W2BiKO8 (No. 15); r²SCAN; rms vibrational amplitude of K in the a direction at 298 K: 0.149 Å; RMS atomic displacement (K, b axis, 298 K): 0.138 Å; root-mean-square displacement of potassium along the c axis at 298 K: 0.142 Å; rms vibrational amplitude of Bi in the a direction at 298 K: 0.099 Å; RMS atomic displacement (Bi, b axis, 298 K): 0.081 Å; root-mean-square displacement of bismuth along the c axis at 298 K: 0.086 Å
LaCuOSe (P4/nmm), F on Se's site, in the growth that favours it most; r2SCAN with HSE06 band edges; defect formation energy at the valence band maximum (q = +1): 1.38 eV; defect formation energy at the valence band maximum (q = 0): 2.90 eV; defect formation energy at the valence band maximum (q = -1): 3.51 eV